Crystal; Space group; Functional; Result
NbC (niobium carbide); #186; r²SCAN; cell volume V (Z = 6) 168.6 Å³
MgCd3Zn3Se7; #160; PBEsol; volume of the conventional unit cell (hexagonal axes, 42 atoms) 1059 Å³